Computed values

Task: estimate the r2SCAN meta-GGA result for ScPt2Al (P63/mmc).
Answer: K_0 164 GPa, modulus of elasticity in shear 46 GPa and modulus of elasticity 127 GPa

Q: What does r2SCAN meta-GGA give for orthorhombic BeSiN2 (Pna21)?
A: The K_0 is 236 GPa, the modulus of elasticity in shear is 188 GPa and the modulus of elasticity is 446 GPa.